Simulation summary

## SrCuScTe3 [Pnma], temperature: 300
Boltzmann equation in r²SCAN results
mean κ_lat at T = 300 K obtained by solving the phonon Boltzmann equation with r2SCAN force constants: 1.35 W/m·K
smallest principal value of the lattice thermal conductivity tensor at 300 K calculated with the r²SCAN functional: 0.85 W/m·K
κ_L anisotropy (max/min) at 300 K from the r²SCAN phonon BTE: 2.59
r2SCAN Boltzmann-equation mean phonon linewidth relative to frequency at 300 K: 3.28 %
relative coherence contribution to the lattice thermal conductivity at 300 K (BTE, r2SCAN): 13.81 %

## half-Heusler MgNiSb [F-43m], temperature: 300
Boltzmann equation in r²SCAN results
remark: without scattering by electrons; metallic, and in good metals electrons carry most of the heat; the lattice part leaves out scattering by electrons, so may be too high
mean κ_lat at T = 300 K obtained by solving the phonon Boltzmann equation with r2SCAN force constants: 7.60 W/m·K
lowest directional κ_L at 300 K (r2SCAN, phonon BTE): 7.60 W/m·K
κ_L anisotropy (max/min) at 300 K from the r²SCAN phonon BTE: 1.00

## MgTe2 [Pnnm], temperature: 300
Boltzmann equation in r²SCAN results
mean κ_lat at T = 300 K obtained by solving the phonon Boltzmann equation with r2SCAN force constants: 3.51 W/m·K
lowest directional κ_L at 300 K (r2SCAN, phonon BTE): 2.60 W/m·K
κ_L anisotropy (max/min) at 300 K from the r²SCAN phonon BTE: 1.93
r2SCAN Boltzmann-equation mean phonon linewidth relative to frequency at 300 K: 2.40 %
relative coherence contribution to the lattice thermal conductivity at 300 K (BTE, r2SCAN): 2.21 %

## CuAu-ordered CuGaSe2, temperature: 300
Boltzmann equation in r²SCAN results
mean κ_lat at T = 300 K obtained by solving the phonon Boltzmann equation with r2SCAN force constants: 9.40 W/m·K
lowest directional κ_L at 300 K (r2SCAN, phonon BTE): 7.81 W/m·K
κ_L anisotropy (max/min) at 300 K from the r²SCAN phonon BTE: 1.31
mean relative phonon linewidth at 300 K (r2SCAN): 1.9 %
relative coherence contribution to the lattice thermal conductivity at 300 K (BTE, r2SCAN): 1.00 %

## LiNbMoS4 [P2/m], temperature: 300
Boltzmann equation in r²SCAN+rVV10 results
mean κ_lat at T = 300 K obtained by solving the phonon Boltzmann equation with r2SCAN force constants: 21.20 W/m·K
lattice thermal conductivity along the least conductive direction at 300 K (dispersion-corrected r2SCAN): 1.84 W/m·K
κ_L anisotropy (max/min) at 300 K from the r²SCAN phonon BTE: 17.51
mode-averaged phonon linewidth normalized by frequency at 300 K in r2SCAN with van der Waals corrections: 0.9 %
relative coherence contribution to the lattice thermal conductivity at 300 K (BTE, r2SCAN): 0.84 %

## BSCl [P63mc], temperature: 300, grain: 20
Boltzmann equation in r²SCAN+rVV10 results
mean κ_lat at T = 300 K obtained by solving the phonon Boltzmann equation with r2SCAN force constants: 33.09 W/m·K
lowest directional κ_L at 300 K (r2SCAN, phonon BTE): 2.32 W/m·K
κ_L anisotropy (max/min) at 300 K from the r²SCAN phonon BTE: 20.88
r2SCAN Boltzmann-equation mean phonon linewidth relative to frequency at 300 K: 0.64 %
relative coherence contribution to the lattice thermal conductivity at 300 K (BTE, r2SCAN): 0.12 %
isotropically averaged lattice contribution to the thermal conductivity at 300 K for a crystallite size of 20 nm (Boltzmann equation, r2SCAN functional): 11.05 W/m·K

## Be3TeSe2 [Cc], temperature: 300, grain: 20
Boltzmann equation in r²SCAN+rVV10 results
mean κ_lat at T = 300 K obtained by solving the phonon Boltzmann equation with r2SCAN force constants: 41.88 W/m·K
lowest directional κ_L at 300 K (r2SCAN, phonon BTE): 38.77 W/m·K
κ_L anisotropy (max/min) at 300 K from the r²SCAN phonon BTE: 1.15
r2SCAN Boltzmann-equation mean phonon linewidth relative to frequency at 300 K: 0.24 %
relative coherence contribution to the lattice thermal conductivity at 300 K (BTE, r2SCAN): 0.35 %
mean phonon thermal conductivity κ_ph at 300 K and 20 nm grain size calculated using r2SCAN with van der Waals corrections: 6.1 W/m·K

## Au2SbAsTe2 [Cc], temperature: 300
Boltzmann equation in r²SCAN+rVV10 results
mean κ_lat at T = 300 K obtained by solving the phonon Boltzmann equation with r2SCAN force constants: 2.69 W/m·K
lowest directional κ_L at 300 K (r2SCAN, phonon BTE): 1.48 W/m·K
κ_L anisotropy (max/min) at 300 K from the r²SCAN phonon BTE: 2.41
r2SCAN Boltzmann-equation mean phonon linewidth relative to frequency at 300 K: 1.09 %
relative coherence contribution to the lattice thermal conductivity at 300 K (BTE, r2SCAN): 2.06 %

## K2Hg2CdS4 [Pbcn], temperature: 300
Boltzmann equation in r²SCAN+rVV10 results
mean κ_lat at T = 300 K obtained by solving the phonon Boltzmann equation with r2SCAN force constants: 0.89 W/m·K
lowest directional κ_L at 300 K (r2SCAN, phonon BTE): 0.66 W/m·K
κ_L anisotropy (max/min) at 300 K from the r²SCAN phonon BTE: 1.69
mode-averaged phonon linewidth normalized by frequency at 300 K in r2SCAN with van der Waals corrections: 3.9 %
relative coherence contribution to the lattice thermal conductivity at 300 K (dispersion-corrected r2SCAN): 23 %

## Ti5GaSb3 [P63/mcm], temperature: 300
Boltzmann equation in r²SCAN results
remark: without scattering by electrons; metallic, and in good metals electrons carry most of the heat; the lattice part leaves out scattering by electrons, so may be too high
mean κ_lat at T = 300 K obtained by solving the phonon Boltzmann equation with r2SCAN force constants: 6.85 W/m·K
lowest directional κ_L at 300 K (r2SCAN, phonon BTE): 5.68 W/m·K
κ_L anisotropy (max/min) at 300 K from the r²SCAN phonon BTE: 1.61